orthorhombic Al₅NiPdSr in #44 was studied in r²SCAN, where its formation energy equals -0.6 eV per atom.
Within r²SCAN, keutschite (Cu₂AgAsS₄) is found to have a formation energy of -0.2 eV per atom.
Within r²SCAN, tetragonal Al₂GaAg in #123 is found to have a formation energy of 0.1 eV per atom.
Within r2SCAN0, monoclinic HfRb₂O₃ in #11 is found to have a formation energy of -2.6 eV per atom.
Within r²SCAN, monoclinic Zr₂AgLiN₂S₂ in #6 is found to have a formation energy of -1.5 eV per atom.
cubic Ru₂Ba₂O₇ in #227 was studied in r²SCAN, where its formation energy equals -1.7 eV per atom.
monoclinic W₄Ta₂Er₄TlRbO₂₄ in #5 was studied in PBE0, where its formation energy equals -2.8 eV per atom.
cubic UYF₆ in #225 was studied in r2SCAN+U, where its formation energy equals -4.1 eV per atom.
Within GGA-PBEsol, Mg2DyIn3 in Cmmm is found to have a formation energy of -0.3 eV per atom.
Within r²SCAN, orthorhombic RhNiCa₂Sb₂ in #72 is found to have a formation energy of -0.8 eV per atom.
Within r²SCAN, Nb8Ir in Fmmm is found to have a formation energy of -0.2 eV per atom.
orthorhombic MnCr₃ in #71 was studied in r²SCAN, where its formation energy equals 0.0 eV per atom.